Calculations on C12H10Br2CdN4S4 (P21212) with HSE yield a calculated band-gap energy of 3.36 eV.
With r2SCAN+rVV10 with HSE06 band edges, we obtain for tetragonal SnO2(101) with a monoclinic Ga2O3(100) overlayer (remark: this method missed its lab check) a valence-band offset (Ga2O3 minus SnO2) of 0.10 eV.
With r2SCAN+rVV10, we obtain for triclinic C13H11IN2O4S (P-1, #2) an energy above the convex hull of 372 meV per atom, an energy of cohesion of 4.86 eV atom⁻¹, a ρ of 2.01 g/cm3 and a formation energy per atom including spin-orbit coupling of -0.123 eV atom⁻¹.
Calculations on MgTiAg4 (Cmmm) with rVV10 yield a density of states within about 0.2 eV of the Fermi energy of 0.502 states/eV per atom.
Calculations on La5Cd2Sn (I4/mcm) (-3.6% biaxial strain in the (001) plane) with PET-OMat-S (machine-learned potential) yield an E_strained − E_unstrained of 7.035 meV per atom and a half-trace of the in-plane stress tensor (compression negative) of -0.286 GPa.
Calculations on rhombohedral K7US6 (R3, #146) with r2SCAN+rVV10 yield an average volume per atom of 30.4 Å³ per atom.
Calculations on hexagonal CdSe(10-10) with a trigonal HfS2(0001) overlayer with r2SCAN+rVV10 with HSE06 band edges yield a valence-band offset (HfS2 minus CdSe) of -0.719 eV and a conduction-band offset (HfS2 minus CdSe) of -0.331 eV.
Calculations on rhombohedral RbTmO2 (R-3m, #166) with PBEsol+SOC yield a density of states within about 0.2 eV of the Fermi energy of 1.479 states/eV per atom, a max. atomic spin moment m_s of 1.636 μ_B and a largest orbital moment magnitude on any atom of 2.758 μ_B.
With HSE, we obtain for orthorhombic PrZr2F11 (Ibam, #72) (remark: 4f levels left out) a calculated smallest valence-to-conduction band separation at the same k-point of 8.33 eV.
With r2SCAN+rVV10, we obtain for trigonal KLiNpBr6 (P-31c, #163) an energy above the convex hull of 23 meV per atom, an energy of cohesion of 3.57 eV atom⁻¹, a ρ of 4.20 g/cm3 and a formation energy per atom including spin-orbit coupling of -1.744 eV atom⁻¹.
With HSE, we obtain for Sn on Al's site in amorphous Zr2Al2O7 (mean over sites) (remark: this method missed its lab check; a learned potential made the glass) an E_t − E_V, vertical transition 0 → +1 of 2.07 eV, a vertical CTL (0 → +1) depth from the CBM of 3.21 eV, an E_t − E_V, vertical transition 0 → -1 of 4.56 eV, a vertical CTL (0 → -1) depth from the CBM of 0.71 eV, an E_t − E_V, vertical transition -1 → 0 of 1.67 eV and a vertical CTL (-1 → 0) depth from the CBM of 3.60 eV.
With r2SCAN+rVV10, we obtain for tetragonal Li3Ba2CdBi4 (P-4m2, #115) an interband contribution to ε_2 at 3 eV of 16 and an interband contribution to ε_2 at 5 eV of 5.7.
Calculations on BiPdSnO6 (P-31c) with r²SCAN yield a DOS at E_F of 0.39 per eV per atom.
Calculations on trigonal In2Ga2AsP3 (P3m1, #156) with GFN1-xTB (tight binding) yield a lowest zone-centre optic mode frequency (negative when imaginary) of 35.26 1/cm.
With HSE, we obtain for tetragonal TiAuZn2 (P4/mmm, #123) (remark: doubtful: it includes the strain energy of another functional's geometry) a formation energy of -0.20 eV atom⁻¹.
With r2SCAN+rVV10, we obtain for triclinic C9H8N2O7S (P-1, #2) a formation energy of -0.43 eV atom⁻¹.